DFT (r2SCAN) gives chalcopyrite ZnSnP₂(110) (space group I-42d, tetragonal) (remark: on (110), nearest to P and Sn) a H₂ dissociation barrier starting from the gas-phase molecule at the r2SCAN level of 0.502 eV and a r2SCAN TS energy for H₂ dissociation relative to the gas-phase molecule and clean surface of 0.50 eV.